Simulation summary

At the r²SCAN+rVV10 level, C10H9NO6 in P-1 shows a me* at 2° from a of 8.0 m₀ and an electron mass 8° off the [011] direction of 38 m₀.

At the r²SCAN+rVV10 level, Ba2TbInSe5 in Cmc2_1 shows an electron effective mass along the a axis of 0.18 m₀, a c-axis electron effective mass of 0.28 m₀ and an electron effective mass along [010] of 0.51 m₀.

At the r²SCAN+rVV10 level, Si(NH3)2F4·2NH3 in Cmce shows a c-axis electron effective mass of 0.55 m₀, an electron effective mass along [010] of 0.57 m₀ and an electron effective mass along the a axis of 0.57 m₀.

According to r²SCAN+rVV10, Rb3Sc2NpS6 in C2/m has a me* at 4° from a of 0.63 m₀, an electron effective mass along [010] of 0.73 m₀ and an electron effective mass along a direction 4° from the reciprocal axis c* of 0.91 m₀.

At the r²SCAN level, Rb2SrCr2O8 in R-3m shows an ab-plane effective electron mass of 4.5 m₀ and a c-axis electron effective mass of 5.0 m₀.

According to r²SCAN, BaW2TeO9 in P21 has an electron effective mass along [010] of 1.9 m₀, a me* at 4° from a of 3.4 m₀ and an electron effective mass along a direction 4° from the reciprocal axis c* of 16 m₀.

At the r²SCAN level, CaReO4Cl in C2/m shows an electron effective mass along [010] of 3.9 m₀, an effective electron mass along a* of 6.1 m₀ and a c-axis electron effective mass of 10 m₀.

At the r²SCAN+rVV10 level, AmBr2 in Pnma shows a c-axis electron effective mass of 0.30 m₀, an electron effective mass along the a axis of 0.44 m₀ and an electron effective mass along [010] of 0.45 m₀.